First-principles data

Ba2HfS4 (#139) by r2SCAN+rVV10 => heat capacity Cv at 50 K 69.3 J/(mol K), heat capacity Cv at 100 K 118.3 J/(mol K), heat capacity Cv at 200 K 152.6 J/(mol K), heat capacity Cv at 298 K 163.8 J/(mol K), heat capacity Cv at 600 K 171.5 J/(mol K), heat capacity Cv at 1000 K 173.6 J/(mol K)
GaK2NaP2 (#72) by r2SCAN+rVV10 => heat capacity Cv at 50 K 43.8 J/(mol K), heat capacity Cv at 100 K 94.2 J/(mol K), heat capacity Cv at 200 K 130.2 J/(mol K), heat capacity Cv at 298 K 140.4 J/(mol K), heat capacity Cv at 600 K 147.0 J/(mol K), heat capacity Cv at 1000 K 148.8 J/(mol K)